Computed values

[r2SCAN+rVV10] Cm2PoS2 [P-3m1]: effective hole mass parallel to the ab plane = 0.90 m₀, hole effective mass along c = 1.8 m₀
[r2SCAN] Rb2NaSnOF5 [I4mm]: effective hole mass parallel to the ab plane = 3.0 m₀, hole effective mass along c = 10 m₀
[r2SCAN+rVV10] Ba1 Mg1 S2 [Cmcm]: hole effective mass along c = 0.37 m₀, effective mass of holes in the b direction = 3.2 m₀, m*h,a = 6.3 m₀
[r2SCAN] Ag1 As1 O6 Sb1 [C2/c]: hole effective mass at 3° from [10−1] = 1.1 m₀, effective mass of holes in the b direction = 1.5 m₀, mh* (24° from a*) = 2.1 m₀
[r2SCAN+rVV10] Al1 Se3 Y1 [Cmc2_1]: effective mass of holes in the b direction = 0.94 m₀, m*h,a = 1.1 m₀, hole effective mass along c = 2.2 m₀
[r2SCAN] K2 Nb2 O7 Ra1 [I4/mmm]: effective hole mass parallel to the ab plane = 1.5 m₀
[r2SCAN+U] Al1 F6 Ga1 V1 [P312]: effective hole mass parallel to the ab plane = 26 m₀, hole effective mass along c = 49 m₀
[r2SCAN] Ba2 O8 Si3 [P2_1/c]: effective mass of holes in the b direction = 38 m₀, mh* (34° from a*) = 43 m₀
[r2SCAN+rVV10] Au3 Fr1 Se2 [P-3m1]: effective hole mass parallel to the ab plane = 0.57 m₀, hole effective mass along c = 1.3 m₀
[r2SCAN+rVV10] C22H30O6S2 [P-1]: m*h,a = 2.3 m₀, hole effective mass at 11° from the normal to the ac plane = 49 m₀
[r2SCAN+rVV10] Pt1 Se4 V1 [Cm]: mh* (12° from a*) = 0.63 m₀, mh* (12° from c) = 1.4 m₀, effective mass of holes in the b direction = 1.6 m₀
[r2SCAN] Cs1 I3 O13 V2 [Ima2]: hole effective mass along c = 0.54 m₀, m*h,a = 7.0 m₀, effective mass of holes in the b direction = 14 m₀
[r2SCAN+rVV10] Al1 Cd1 Sb1 Te1 [R3m]: effective hole mass parallel to the ab plane = 0.32 m₀, hole effective mass along c = 1.1 m₀
[r2SCAN+rVV10] Br3 Fr2 K1 [P-3m1]: effective hole mass parallel to the ab plane = 6.3 m₀, hole effective mass along c = 3.5 m₀
[r2SCAN+rVV10] C10H22Cl4N2Pt [P2_1/c]: mh at 3° to [100] = 43 m₀
[r2SCAN+rVV10] Ag1 Br6 K2 Rh1 [P-3m1]: effective hole mass parallel to the ab plane = 3.7 m₀, hole effective mass along c = 1.8 m₀
[r2SCAN+rVV10] Nd1 P1 Se4 [P-1]: hole effective mass at 13° from the normal to the ac plane = 0.93 m₀, hole effective mass at 22° from [101] = 1.5 m₀, hole effective mass at 23° from [10−1] = 13 m₀
[r2SCAN] CsC2N5 [C2/c]: hole effective mass along c = 3.0 m₀, effective mass of holes in the b direction = 24 m₀
[r2SCAN+rVV10] Cl1 I5 La2 [Pm]: hole effective mass at 7 degrees from the direction perpendicular to the ab plane = 0.89 m₀, effective mass of holes in the b direction = 1.5 m₀, mh at 7° to [100] = 2.9 m₀
[r2SCAN+rVV10] C21H13N3O2 [P-1]: hole effective mass at 9° from [1−11] = 5.7 m₀, mh* (26° from a*) = 9.3 m₀, hole effective mass at 15° from the b axis = 18 m₀
[r2SCAN+U+rVV10] Br8 Cu2 Mo1 Rb1 [P-1]: mh at 2° to [100] = 1.9 m₀, hole effective mass at 16° from [01−1] = 15 m₀, hole effective mass at 6° from [011] = 28 m₀
[r2SCAN+rVV10] Ca1 K2 Np1 Se4 [P2/m]: effective mass of holes in the b direction = 0.59 m₀, m*h,a = 3.1 m₀, effective hole mass along the ab-plane normal = 10 m₀
[r2SCAN+rVV10] Br4 O1 U1 [I4/m]: effective hole mass parallel to the ab plane = 2.5 m₀, hole effective mass along c = 1.4 m₀
[r2SCAN] Na3 O1 P1 S3 [Cmc2_1]: effective mass of holes in the b direction = 3.8 m₀, m*h,a = 7.0 m₀, hole effective mass along c = 14 m₀
[r2SCAN+rVV10] Li3AsO4·8H2O [P1]: mh* (6° from c) = 18 m₀, hole effective mass at 6° from [1−10] = 42 m₀
[r2SCAN+rVV10] Rb2NiFeS4 [Fddd]: m*h,a = 0.30 m₀, hole effective mass along c = 0.92 m₀
[r2SCAN] Ba2RhH5 [I4mm]: effective hole mass parallel to the ab plane = 1.7 m₀, hole effective mass along c = 7.6 m₀
[r2SCAN+U] Cs3 F7 Ni1 [P4/mbm]: effective hole mass parallel to the ab plane = 2.0 m₀, hole effective mass along c = 36 m₀
[r2SCAN+rVV10] Cl4 I2 Rb2 Tc1 [I4/mmm]: effective hole mass parallel to the ab plane = 2.3 m₀, hole effective mass along c = 0.88 m₀
[r2SCAN+U] CaCrO3 [Pnma]: m*h,a = 3.4 m₀, hole effective mass along c = 3.6 m₀, effective mass of holes in the b direction = 28 m₀
[r2SCAN+U] Cu5 Mn2 O10 [P-1]: mh at 8° to [100] = 4.5 m₀, hole effective mass at 7° from the normal to the ac plane = 10 m₀
[r2SCAN+U] O3-LiCrO2: effective hole mass parallel to the ab plane = 3.5 m₀, hole effective mass along c = 4.1 m₀